DFT-r2SCAN gives ZrNiIn2 (Cmcm) a mean interband ε2 from 800 to 2500 nm of 37.